Mg4SeTe3 in Cm, #8 by PET-OMAD-S (machine-learned potential) => cell volume 502.2 Å³, number of atoms in the cell 16
Cd3Hg2S2Te3 in Cm, #8 by SevenNet-0 (machine-learned potential) => cell volume 646.0 Å³, number of formula units Z 2
Ga2AlN2P in Imm2, #44 by GGA-PBEsol => cell volume (12 atoms) 165.0 Å³
TiSi2C3 in P3m1 by DFT-LDA => cell volume 65.79 Å³, number of atoms in the cell 6, volume per atom 10.97 Å³
LaRhPdSbAs in P4/nmm, #129 by r2SCAN meta-GGA => cell volume (Z = 2) 207.1 Å³
Ba3P6O6N8 in P-3, #147 by r2SCAN meta-GGA => cell volume (Z = 1) 302.0 Å³
molybdenum phosphide MoP in F-43m, #216 by GGA-PBE => cell volume (Z = 4) 159.0 Å³, volume per atom 19.88 Å³
In3GaP2As2 in Cm, #8 by r2SCAN meta-GGA => cell volume 409.6 Å³, number of formula units Z 2
bismuth copper manganese oxide BiCuMnO6 in P312, #149 by r2SCAN meta-GGA => cell volume 96.12 Å³, number of formula units Z 1, volume per atom 10.68 Å³
InAu2Sb in P4/mmm by r2SCAN meta-GGA => cell volume 92.07 Å³, number of atoms in the cell 4
hafnium zirconium sulfide HfZr2S6 in P-31m, #162 by rVV10 => cell volume 206.6 Å³, number of atoms in the cell 9
aluminum niobium carbide Al4NbC5 in I4/m, #87 by HSE06 hybrid DFT => cell volume 199.0 Å³, number of formula units Z 2
yttrium zirconium oxide YZr4O10 in I4/m, #87 by PET-OMat-S (machine-learned potential) => cell volume (30 atoms) 346.9 Å³
cubic BaFeO3 by PET-OMat-S (machine-learned potential) => cell volume (5 atoms) 65.30 Å³, volume per atom 13.06 Å³
In2Al2P3As in Pm by r²SCAN+rVV10 => cell volume 187.3 Å³, number of atoms in the cell 8
Mg2ZrTiN4 in P2/m by HSE06 hybrid DFT => cell volume 84.36 Å³, number of atoms in the cell 8, volume per atom 10.55 Å³
potassium platinum cadmium boride KPt4CdB2 in I-42m, #121 by GGA-PBEsol => cell volume (Z = 2) 314.6 Å³
titanium gold zinc carbide Ti4AuZnC2 in P-6m2, #187 by PET-OMAD-S (machine-learned potential) => cell volume 107.1 Å³, number of formula units Z 1
iron sulfide Fe2S3 in R-3c, #167 by DFT-LDA => cell volume (hexagonal axes) 386.5 Å³, number of atoms in the cell 30
calcium scandium silicide CaSc2Si2 in P4mm, #99 by PET-OMAD-S+D3(BJ) (machine-learned potential) => cell volume (5 atoms) 138.4 Å³
titanium sulfide TiS2 in R-3m, #166 by r²SCAN+D3(BJ) => cell volume (hexagonal axes) 187.4 Å³, number of atoms in the cell 9, volume per atom 20.82 Å³
magnesium iron vanadium oxide Mg3Fe4V6O24 in P-1, #2 by r2SCAN meta-GGA => cell volume 459.5 Å³, number of formula units Z 1
Y4CdAuZn2 in Pmm2 by MACE-MPA-0 (machine-learned potential) => cell volume 191.8 Å³, number of atoms in the cell 8
stannite Cu2HgSnTe4 by PBE0 => cell volume (16 atoms) 484.8 Å³
intermetallic La2RhAu in Amm2, #38 by GGA-PBEsol => cell volume 197.1 Å³, number of formula units Z 2
Pb3Sn2SeTe4 in I4mm, #107 by r2SCAN meta-GGA => cell volume 661.3 Å³, number of atoms in the cell 20
K2ZnZrSeS3 in Cm, #8 by r2SCAN meta-GGA => cell volume (Z = 2) 387.8 Å³, volume per atom 24.24 Å³
antifluorite Rb2O in Fm-3m by r²SCANh => cell volume (12 atoms) 304.9 Å³
lithium silver bromide LiAg4Br5 in I4/m, #87 by SevenNet-l3i5 (machine-learned potential) => cell volume 489.5 Å³, number of formula units Z 2, volume per atom 24.48 Å³
AgBi2Te4 in P1 by r²SCAN+rVV10 => cell volume (Z = 11) 2436 Å³, volume per atom 31.64 Å³
LiInS2 in P3m1 by MACE-MPA-0 (machine-learned potential) => cell volume (4 atoms) 94.83 Å³, volume per atom 23.71 Å³
indium gallium aluminum phosphide In2GaAlP4 in R3m, #160 by GFN1-xTB (tight binding) => cell volume (hexagonal axes) 573.2 Å³, number of atoms in the cell 24